DFT results

Calculations on Zr4AlN2 [Cmcm] with r2SCAN yield a stiffness coefficient c44 of 88.8 GPa, a stiffness coefficient c55 of 120 GPa and a stiffness coefficient c66 of 143 GPa.
Calculations on NbNiSe3 [P2_1/m] with r²SCAN+rVV10 yield a stiffness coefficient c44 of 13.1 GPa, a stiffness coefficient c55 of 10.4 GPa, a stiffness coefficient c66 of 30.4 GPa, a stiffness coefficient c15 of 5.6 GPa, a stiffness coefficient c25 of 4.2 GPa and a stiffness coefficient c35 of -1.2 GPa.
Calculations on SrGd2Co2O7 [P2_1] with r²SCAN+U yield a stiffness coefficient c44 of 80.6 GPa, a stiffness coefficient c55 of 79.6 GPa, a stiffness coefficient c66 of 67.6 GPa, a stiffness coefficient c15 of -1.0 GPa, a stiffness coefficient c25 of 2.1 GPa and a stiffness coefficient c35 of -0.6 GPa.
Calculations on MgZrNi2Sb2 [I-42d] with r2SCAN yield a stiffness coefficient c11 of 215 GPa, a stiffness coefficient c12 of 63.8 GPa, a stiffness coefficient c13 of 60.9 GPa, a stiffness coefficient c33 of 211 GPa, a stiffness coefficient c44 of 69.2 GPa and a stiffness coefficient c66 of 65.6 GPa.
Calculations on C12H8FN3 [P-1] with r²SCAN+rVV10 yield a stiffness coefficient c44 of 2.6 GPa, a stiffness coefficient c55 of 10.6 GPa, a stiffness coefficient c66 of 4.8 GPa, a stiffness coefficient c14 of 0.7 GPa, a stiffness coefficient c15 of 2.3 GPa and a stiffness coefficient c16 of 1.7 GPa.
Calculations on LiV2(PO4)3 [P2_1/c] with r²SCAN+U yield a stiffness coefficient c44 of 54.9 GPa, a stiffness coefficient c55 of 58.1 GPa, a stiffness coefficient c66 of 75.4 GPa, a stiffness coefficient c15 of 7.8 GPa, a stiffness coefficient c25 of 4.5 GPa and a stiffness coefficient c35 of 8.3 GPa.
With r²SCAN+U, we obtain for MgNb4VO12 [P1] a stiffness coefficient c45 of -0.2 GPa, a stiffness coefficient c46 of 0.2 GPa and a stiffness coefficient c56 of -2.5 GPa.
Calculations on K2ZrTeO6 [Fm-3m] with r2SCAN yield a stiffness coefficient c11 of 369 GPa, a stiffness coefficient c12 of 69.0 GPa and a stiffness coefficient c44 of 95.8 GPa.
Calculations on C20H40CoN4O12 [P-1] with r²SCAN+rVV10 yield a stiffness coefficient c45 of -0.4 GPa, a stiffness coefficient c46 of -0.8 GPa and a stiffness coefficient c56 of 0.8 GPa.
With r2SCAN, we obtain for CuZn2(PO4)2 [P-1] a stiffness coefficient c45 of -7.2 GPa, a stiffness coefficient c46 of 3.2 GPa and a stiffness coefficient c56 of -5.9 GPa.
Calculations on lithium nitrate (LiNO3) [R-3c] with r2SCAN yield a stiffness coefficient c11 of 111 GPa, a stiffness coefficient c12 of 30.5 GPa, a stiffness coefficient c13 of 17.2 GPa, a stiffness coefficient c33 of 76.2 GPa, a stiffness coefficient c44 of 22.6 GPa and a stiffness coefficient c14 of 4.5 GPa.
With r²SCAN+rVV10, we obtain for C5H8CuO5 [P2_1/c] a stiffness coefficient c44 of 30.2 GPa, a stiffness coefficient c55 of 11.3 GPa, a stiffness coefficient c66 of 7.4 GPa, a stiffness coefficient c15 of 2.2 GPa, a stiffness coefficient c25 of -0.8 GPa and a stiffness coefficient c35 of -9.5 GPa.
With r2SCAN, we obtain for lithium hexatitanate (Li2Ti6O13) [C2/m] a stiffness coefficient c46 of -0.2 GPa.
With r2SCAN, we obtain for Y6Cu5Ag [Cmmm] a stiffness coefficient c11 of 123 GPa, a stiffness coefficient c12 of 50.5 GPa, a stiffness coefficient c13 of 49.6 GPa, a stiffness coefficient c22 of 123 GPa, a stiffness coefficient c23 of 49.4 GPa and a stiffness coefficient c33 of 124 GPa.
With r2SCAN, we obtain for orthorhombic barium metasilicate a stiffness coefficient c11 of 133 GPa, a stiffness coefficient c12 of 48.8 GPa, a stiffness coefficient c13 of 33.1 GPa, a stiffness coefficient c22 of 110 GPa, a stiffness coefficient c23 of 39.4 GPa and a stiffness coefficient c33 of 81.3 GPa.
With r2SCAN, we obtain for Ca2ScSbO6 [P2_1/m] a stiffness coefficient c46 of -1.9 GPa.
With r²SCAN+U, we obtain for SrNi2F8 [C2] a stiffness coefficient c11 of 93.8 GPa, a stiffness coefficient c12 of 18.4 GPa, a stiffness coefficient c13 of 39.8 GPa, a stiffness coefficient c22 of 76.1 GPa, a stiffness coefficient c23 of 36.7 GPa and a stiffness coefficient c33 of 79.7 GPa.
With r2SCAN, we obtain for Hf5TaRu6 [Immm] a stiffness coefficient c44 of 88.7 GPa, a stiffness coefficient c55 of 132 GPa and a stiffness coefficient c66 of 87.8 GPa.
With r2SCAN, we obtain for CaIrGe3 [I4mm] a stiffness coefficient c11 of 155 GPa, a stiffness coefficient c12 of 56.4 GPa, a stiffness coefficient c13 of 76.1 GPa, a stiffness coefficient c33 of 165 GPa, a stiffness coefficient c44 of 34.4 GPa and a stiffness coefficient c66 of 34.6 GPa.
Calculations on YHf2N3 [Immm] with r2SCAN yield a stiffness coefficient c11 of 464 GPa, a stiffness coefficient c12 of 105 GPa, a stiffness coefficient c13 of 162 GPa, a stiffness coefficient c22 of 500 GPa, a stiffness coefficient c23 of 103 GPa and a stiffness coefficient c33 of 465 GPa.
Calculations on Ba3BPS7 [Pnma] with r²SCAN+rVV10 yield a stiffness coefficient c44 of 16.3 GPa, a stiffness coefficient c55 of 14.7 GPa and a stiffness coefficient c66 of 13.5 GPa.
With r²SCAN+U, we obtain for BaNi2(PO4)2 [R-3] a stiffness coefficient c11 of 216 GPa, a stiffness coefficient c12 of 76.4 GPa, a stiffness coefficient c13 of 45.4 GPa, a stiffness coefficient c33 of 79.0 GPa, a stiffness coefficient c44 of 49.8 GPa and a stiffness coefficient c14 of -7.5 GPa.
With r2SCAN, we obtain for BaYCuSeS2 [Cmcm] (remark: elastically unstable) a stiffness coefficient c11 of 122 GPa, a stiffness coefficient c12 of 37.1 GPa, a stiffness coefficient c13 of 19.4 GPa, a stiffness coefficient c22 of 77.4 GPa, a stiffness coefficient c23 of 25.8 GPa and a stiffness coefficient c33 of 103 GPa.
With r2SCAN, we obtain for Mo2Pd3Pt4 [C2/m] a stiffness coefficient c44 of 144 GPa, a stiffness coefficient c55 of 94.9 GPa, a stiffness coefficient c66 of 151 GPa, a stiffness coefficient c15 of 32.0 GPa, a stiffness coefficient c25 of -1.6 GPa and a stiffness coefficient c35 of -35.9 GPa.